DFT results

compound	space group	system	theory	conduction-band deformation potential [eV]
K4ZnGa12P10 (potassium zinc gallium phosphide)	I-43m, #217	temperature: 600, bands: hse06, carriers: electrons, doping: 19	strained cells' levels (r²SCAN, without spin-orbit coupling)	1.7